hybrid DFT (HSE06) gives BaCu₄P₁₀ (R3m) a calculated electronic band gap of 0.7 eV.

r²SCAN+U gives MgNiMn3O8 (R-3m) (at 600 K) a median group speed of heat-carrying modes in the direction of poorest heat conduction of 2.7 km/s and a κ-weighted median phonon lifetime for transport along the least conductive direction of 7.7 ps.

r²SCAN with HSE06 band edges gives a gallium vacancy defect in luzonite-type In₀.₂₅Ga₀.₇₅N (in equilibrium with the phases into which the crystal would decompose) (remark: further charges may be stable) a defect formation energy of the +3 charge state for EF at the valence band edge of 3.62 eV, a defect formation energy of the +2 charge state for EF at the valence band edge of 4.38 eV, a defect formation energy of the +1 charge state for EF at the valence band edge of 4.93 eV, a defect formation energy of the 0 charge state for EF at the valence band edge of 6.13 eV, a defect formation energy of the -1 charge state for EF at the valence band edge of 7.53 eV and a defect formation energy of the -2 charge state for EF at the valence band edge of 9.38 eV.

DFT (r2SCAN) predicts that the (0 0 1) surface plane of SrCa₂Ir (Cmcm) (13.8 Å film) has a work function Φ of 2.8 eV.

G0W0 with the Wannier-Mott model (from r²SCAN) gives LiInSnP₂S (Pca2₁) (remark: with the binding by the Wannier-Mott model) a calculated G0W0+BSE optical gap of 2.38 eV and a lowest direct excitonic transition energy from G₀W₀ and the Bethe–Salpeter equation of 2.38 eV.

DFT (r2SCAN) predicts that the O 1s XPS peak of Mg₂ZnO₃ (P3̄m1) (reference: IrO2, in space group 136) has an EB referred to the valence-band maximum (VBM) of 528.46 eV, a ΔBE of -1.54 eV, a ΔBE (initial-state contribution) of -3.60 eV and a final-state contribution to the CLS of 2.07 eV.

r²SCAN with spin–orbit coupling predicts that Nb₃Ru₅B₂ (P4/mbm) (remark: The undoped crystal's own electrons and holes change the coefficient by 10 μV/K or more up to 10²¹ per cm³ at 300 K, up to 10²¹ at 600 K and up to 10²¹ at 900 K, and the second set's often at heavier doping and lower temperature too. Those values hang on the overlap, and on giving electrons and holes the same relaxation time. r2SCAN can close a real gap) has a S (undoped, τ ∝ 1/DOS, 300 K) of -15 uV/K, a S (undoped, τ ∝ 1/DOS, 600 K) of -22 uV/K and a S (undoped, τ ∝ 1/DOS, 900 K) of -19 uV/K.

DFT (r2SCAN) predicts that ScZr₂Ni (P4mm) has a nearest-neighbour bond length d(Zr–Ni) of 2.75 angstrom, a nearest-neighbour bond length d(Sc–Ni) of 2.77 angstrom and a closest Zr–Zr contact distance of 3.14 angstrom.

DFT (r2SCAN) predicts that La₂RhSi₃ (P6/mmm) has a bulk modulus B0 of 100 GPa.

DFT (r2SCAN) gives WFeRuZn (F4̄3m) a per-atom electron population of the occupied W(5d) states of 5.0, a DOS-weighted average of E − EF over occupied W 5d states of -3.19 eV, a per-atom electron population of the occupied Fe(3d) states of 6.8, a DOS-weighted average of E − EF over occupied Fe 3d states of -2.40 eV, a per-atom electron population of the occupied Ru(4d) states of 7.5 and a DOS-weighted average of E − EF over occupied Ru 4d states of -3.04 eV.

HSE06 with spin–orbit coupling predicts that negative charge carriers (e⁻) in wolframite-type MgMoO₄ has a max. power factor/τ (T = 300 K) of 5.9 ×10¹⁰ W/(m K² s), a max. power factor/τ (T = 600 K) of 16 ×10¹⁰ W/(m K² s) and a max. power factor/τ (T = 900 K) of 25 ×10¹⁰ W/(m K² s).

r²SCAN+rVV10 predicts that BaRhBi₂ (Cmcm) has a spectral width of the indefinite-permittivity range of 0.00 eV and a mean ε2 over 800–2500 nm (interband only, no Drude term) of 27.

DFT (r2SCAN) gives AuCuHgSnTe₄ (I4̄) a volume of 32 Å3/atom.

r²SCAN+rVV10 gives Ga₃ThBr₇ (Cm) a per-atom electron population of the occupied Br(4p) states of 5.3 and an occupied Br 4p band centre relative to the VBM of -2.08 eV.

r²SCAN+U gives GdTiMoO6 (P21/m) a bulk modulus B0 of 179 GPa.

DFT (r2SCAN) predicts that NiPdPtAl (Pmmm) has an elastic stiffness C11 of 256 GPa, an elastic stiffness C12 of 183 GPa, an elastic stiffness C13 of 171 GPa, an elastic stiffness C22 of 300 GPa, an elastic stiffness C23 of 146 GPa and an elastic stiffness C33 of 299 GPa.

r²SCAN shifted to the HSE06 gap gives K₂Ga₂O(PO₄)₂ (P1̄) a long-wavelength index of refraction of 1.56, a high-frequency dielectric constant of 2.44, a n at 589 nm of 1.57, a long-wavelength Δn of 0.017, a Δn at 589 nm of 0.018 and a Vd of 69.

DFT (r2SCAN) predicts that FeRu₅Ga₆ (Immm) has a total magnetic moment per atom of 0.0 μB/atom.

MACE-MPA-0 (machine-learned potential) gives Ti₆SnPb (F4₁32) (2 + 2 superlattice) a bulk modulus B0 of 109 GPa.

DFT (r2SCAN) gives Cs3K2AgSb2 (R-3m) a frequency of the lowest Γ-point optical mode (negative values denote imaginary frequencies) of 34.64 cm⁻¹, an orientationally averaged electronic relative permittivity εr,∞ of 6.109 and a direction-averaged n(0) of 2.472.

DFT (r2SCAN) predicts that Cs₂SnF₃Br (I4mm) has a reciprocal of the direction-averaged inverse hole effective mass of 1.416 m_0.

r²SCAN+rVV10 with HSE06 band edges gives aluminum-site magnesium in CuHg₂AlSe₄ (I4̄) a trap level Et − Ev (−/0) of 0.02 eV and a trap depth Ec − Et (−/0) of 0.85 eV.

SOGGA11 predicts that ordered CeMnSi₀.₅Ge₀.₅ (P4mm) has a calculated electronic band gap of 0.0 eV.

DFT (PBEsol) predicts that MnPd₅Sb (P4/mmm) has a mean density of states in a window of roughly ±0.2 eV centred on EF of 0.315 states/eV per atom, a spin polarization near the Fermi level of 48.20 %, a largest atomic spin magnetic moment of 3.897 μ_B, a MCA energy (positive for easy-axis anisotropy) of 0.000 meV/atom, a magnetocrystalline anisotropy energy density (positive for an easy axis) of 0.004 MJ/m³ and an orbital magnetic moment of the most magnetic element of 0.014 μ_B.